At the r2SCAN level, K6TiF12 (R-3) shows a total spin moment of 2.00 μB/formula unit.
According to r2SCAN, FeAl2Ge (P63/mmc) (remark: the magnetic order is undecided) has a magnetic moment of 0.1 μB per formula unit.
According to r2SCAN+U, BeAl$_2$VO$_6$ (#2) has a net magnetic moment of 0.00 μB per formula unit.
At the r2SCAN+rVV10 level, LiRh (#187) (remark: the magnetic order is undecided) shows a total spin moment of 0.00 μB/formula unit.
At the PBE level, YFe$_2$Ni$_2$ (#139) shows a net moment per formula unit of 6.13 μB.
According to PBEsol, Co$_2$PdPtGe$_2$ (#38) has a magnetic moment of 0.00 μB/formula unit.
According to PBEsol, MnCo$_4$ (#87) (remark: doubtful; another spin order may be lower) has a net moment per formula unit of 2.70 μB.
According to PBE, pyrite iron disulphide has a net magnetic moment of 0.00 μB per formula unit.
According to r2SCAN, VMnSb$_2$ (#164) has a magnetic moment of 4.57 μB/formula unit.
At the r2SCANh level, BaSrZn$_4$P$_4$ (#164) shows a total spin moment of 0.00 μB/formula unit.
According to r2SCAN, LaCd$_2$Al$_3$ (#191) has a magnetic moment per formula unit of 0.00 μB.
According to r2SCAN, NaTaWN$_4$ (#2) has a total spin moment of 0.00 μB per formula unit.
According to LDA, MnCo$_3$Ga$_4$ (#123) has a total magnetic moment per formula unit of 1.93 μB.
According to r2SCAN, Ba$_4$Sb$_2$O$_9$ (#176) has a magnetic moment per formula unit of 0.00 μB.
According to r2SCAN, TaCrC (#59) has a magnetic moment of 0.00 μB per formula unit.
At the r2SCAN+rVV10 level, LaSCl (P21/c) shows a magnetic moment of 0.00 μB per formula unit.
According to r2SCAN+rVV10, Ga$_2$SiTe$_5$ (#58) has a magnetic moment of 0.00 μB/formula unit.
According to r2SCAN, DyNiSb$_2$ (#129) (remark: 4f moments left out) has a magnetic moment per formula unit of 0.00 μB.
At the r2SCAN level, ZrH$_3$ (zirconium trihydride) (#223) shows a total spin moment of 0.00 μB/formula unit.
At the r2SCAN level, Cu$_2$HgIn$_2$ (#127) shows a magnetic moment of 0.00 μB/formula unit.
According to r2SCAN+rVV10, Cs$_2$Mg$_{19}$Te$_{20}$ (#115) has a total magnetic moment per formula unit of 0.00 μB.
At the optB88-vdW level, TiCoGe (#189) shows a magnetic moment of 0.00 μB per formula unit.
At the HSEsol level, stannite Cu$_2$ZnSiTe$_4$ (#121) shows a total magnetic moment per formula unit of 0.00 μB.
At the r2SCAN level, Mo$_4$C$_2$H (#227) shows a total magnetic moment of 0.00 μB/formula unit.